Simulation summary

formula  theory  reflectance (450 nm) [%]  reflectance (550 nm) [%]  reflectance (633 nm) [%]  reflectance (650 nm) [%]
NaCl-type CeP  r2SCAN+rVV10  37  38  36  35